We ran r2SCAN+rVV10 on monoclinic Mg5SiP2 (space group C2/c, monoclinic) and found that its volume of the unit cell (64 atoms) is 1372 Å³.
We ran PBE on rhombohedral Ba2NCl (space group R-3m, rhombohedral) and found that its volume of the unit cell (hexagonal axes) is 338.4 Å³, its number of formula units Z is 3 and its volume per atom is 28.20 Å³.
We ran HISS on AuCu3-type UIn3 (remark: not the ground state) and found that its volume of the unit cell (4 atoms) is 100.8 Å³ and its volume per atom is 25.21 Å³.
We ran LDA on orthorhombic ScAlSe2Te (space group Imm2, orthorhombic) and found that its volume of the unit cell is 244.7 Å³ and its number of formula units Z is 2.